1. Ti2TaCo3 [Imma]: DFT-r2SCAN unit cell volume 314.0 Å³, number of atoms in the cell 24
2. rhombohedral Ba3 Ir1 O9 Ru2 [R-3m]: DFT-r2SCAN cell volume V (hexagonal axes, Z = 3) 626.9 Å³, volume per atom 13.93 Å³